Calculated properties

We ran r2SCAN+SOC on Hf2VSSe5 [No. 156] (remark: another spin order may be lower) and found that its net moment per formula unit is 1.07 μB.
We ran DFT (PBE) on Fe4Hf4Ge7 [I4/mmm] (remark: other calculations of this phase find no net moment) and found that its net moment per formula unit is 2.17 μB.
When Mn3Pd11 [No. 12] is calculated with DFT (PBEsol) (remark: another spin order may be lower), the net moment per formula unit is 14.20 μB.
When La2NbO5 [No. 12] is calculated with DFT (r2SCAN) (remark: the magnetic order is undecided), the net moment per formula unit is 0.03 μB.
We ran DFT (PBEsol) on Be4WO7 [No. 186] and found that its net moment per formula unit is 0.00 μB.
When rock-salt VC [Fm-3m] is calculated with DFT (r2SCAN), the net moment per formula unit is 0.00 μB.
We ran r2SCAN+rVV10 on Ta2VFe2Co [No. 12] (remark: doubtful; another spin order may be lower) and found that its net moment per formula unit is 5.05 μB.
We ran DFT (r2SCAN) on Ni5(PO4)4 [No. 2] and found that its net moment per formula unit is 8.0 μB.
We ran DFT (r2SCAN) on TiWSn2 [No. 164] and found that its net moment per formula unit is 0.30 μB.
When Rb2MnCl4 [No. 139] is calculated with r2SCAN+rVV10, the net moment per formula unit is 0.00 μB.
We ran DFT (r2SCAN) on Sr3Al3N5 [No. 2] and found that its net moment per formula unit is 0.00 μB.
We ran DFT (r2SCAN) on ThUC4 [No. 123] and found that its net moment per formula unit is 0.00 μB.
We ran r2SCAN+rVV10 on ScSnSbS5 [P63mc] and found that its net moment per formula unit is 0.00 μB.
We ran r2SCAN+U on FeSc4Al3O12 [No. 187] and found that its net moment per formula unit is 0.00 μB.
When Ba2TiO4 [P21/c] is calculated with r2SCAN+U, the net moment per formula unit is 0.00 μB.
We ran HSEsol on ZrFePd2 [No. 139] (remark: another spin order may be lower) and found that its net moment per formula unit is 3.02 μB.
When Ni9O14 [No. 2] is calculated with r2SCAN+U, the net moment per formula unit is 8.00 μB.
When CaLaAlHfO6 [No. 4] is calculated with DFT (r2SCAN), the net moment per formula unit is 0.00 μB.
When BiCr7O12 [No. 12] is calculated with DFT (r2SCAN) (remark: another spin order may be lower), the net moment per formula unit is 21.0 μB.
We ran DFT (r2SCAN) on Sr3ScRu2O9 [No. 14] and found that its net moment per formula unit is 0.00 μB.
When In11S16 [No. 115] is calculated with DFT (r2SCAN), the net moment per formula unit is 0.00 μB.
When CaCuGe [P63/mmc] is calculated with DFT (r2SCAN), the net moment per formula unit is 0.3 μB.
We ran PBEsol+SOC on TiMn2B4 [No. 71] and found that its net moment per formula unit is 3.95 μB.
We ran optB86b-vdW on SnP2S [Pmn21] and found that its net moment per formula unit is 0.00 μB.